DFT results

* α-HAlO2, Mg replacing Al (MgAl), Mg doping level: 12.5%: hybrid DFT (HSE06) computed width of the largest electronic gap close to EF 7.186 eV, computed HOMO-LUMO energy gap ΔEHL 0.000 eV, cell spin magnetic moment 1 μ_B, largest atomic spin magnetic moment 0.221 μ_B
* Mo2Cr2CN3 (P3m1), W replacing Mo (WMo) (next to 3 C and 3 N), W doping level: 25%: DFT-PBE D(E) averaged from about 0.4 eV below to about 0.4 eV above EF 0.514 states/eV per atom